DFT results

Formula & Space group & Theory & Copper interstitial migration energy along the most favorable pathway (HSE06) [eV] \\
\hline
Mg₂MnWO₆ (magnesium manganese tungsten oxide) & R3, no. 146 & a search for hops corrected in HSE06 (with a learned potential, which alone relaxed some or all structures) & 0.847 \\